Simulation summary

Task: estimate the DFT-PBEsol result for tetragonal zinc(II) fluoride.
Answer: unit cell volume 69.95 Å³ and number of formula units Z 2

Q: What does r2SCAN+U give for monoclinic iron(III) phosphate [No. 14]?
A: The unit cell volume (24 atoms) is 335.5 Å³.

Q: What does PET-MAD-S 1.6 (machine-learned potential) give for K2MgF2Cl2 [No. 139]?
A: The conventional cell volume is 325.8 Å³, the number of formula units Z is 2 and the volume per atom is 23.27 Å³.

Task: estimate the DFT (r2SCAN) result for ScCoC2 [No. 129].
Answer: unit-cell volume (8 atoms) 80.00 Å³